When In on Ba's site in Ba2In2O5 (space group Ima2) (in the growth that favours it most) is calculated with r2SCAN with HSE06 band edges, the formation energy with Fermi level at valence band top (charge +1) is -0.42 eV, the formation energy with Fermi level at valence band top (charge 0) is 1.75 eV and the formation energy with Fermi level at valence band top (charge -1) is 4.38 eV.